## YZrCo2 (P4/mmm)
GGA-PBEsol results
remark: other calculations of this phase find no net moment
total spin moment: 0.93 μB per formula unit

## Ba2CuGaS4 (I-4)
HSE results
total spin moment: 0.00 μB per formula unit

## BaPtIn2 (Cmcm)
r²SCAN results
total spin moment: 0.00 μB per formula unit

## La5Mg4Ga (P4/mmm)
r²SCAN results
total spin moment: 0.4 μB per formula unit

## Zr2As3Se (P4mm)
r2SCAN+rVV10 results
total spin moment: 0.00 μB per formula unit

## AgAlTe2 (silver aluminum telluride) (I-42d)
HSEsol results
total spin moment: 0.00 μB per formula unit

## KLaBi2O5 (Pnma)
r²SCAN results
total spin moment: 0.00 μB per formula unit

## Mn3CrO6 (Ibca)
r2SCAN+U results
total spin moment: 15.0 μB per formula unit

## TiFe3Al2 (P4/mmm)
AM05 results
remark: another spin order may be lower
total spin moment: 1.34 μB per formula unit

## Pd5TlP (P4/mmm)
r²SCAN results
total spin moment: 0.00 μB per formula unit

## GdHBrF (R-3m)
r2SCAN+rVV10 results
total spin moment: 0.00 μB per formula unit

## PbSn(BO3)2 (R-3)
HSE results
total spin moment: 0.00 μB per formula unit

## NbBe2C2 (P63/mmc)
r²SCAN results
total spin moment: 0.00 μB per formula unit

## Co4Ni3Rh9Al8 (Pmma)
r²SCAN results
remark: the magnetic order is undecided
total spin moment: 10.21 μB per formula unit

## ZrRhGa (P-62m)
r2SCAN+rVV10 results
total spin moment: 0.00 μB per formula unit

## Cs2TaNbO6 (C2/m)
r²SCAN results
total spin moment: 0.00 μB per formula unit

## Gd7Tl3C2 (Cmmm)
r²SCAN results
total spin moment: 51.09 μB per formula unit

## BaAlSn (P-6m2)
r²SCAN results
total spin moment: 0.00 μB per formula unit

## CaLa2CoO6 (R-3)
HSE12 results
total spin moment: 1.0 μB per formula unit

## Fe7Ga (I4/mmm)
HSEsol results
total spin moment: 19.91 μB per formula unit

## Ti5MoFe6 (Immm)
GGA-PBEsol results
remark: another spin order may be lower
total spin moment: 1.39 μB per formula unit

## K3MnPu2S6 (C2/m)
r2SCAN+rVV10 results
total spin moment: 14.00 μB per formula unit

## MgPt2Si (Cmcm)
r²SCAN results
total spin moment: 0.00 μB per formula unit

## Fe5GeSi4 (R-3m)
r²SCAN results
total spin moment: 0.00 μB per formula unit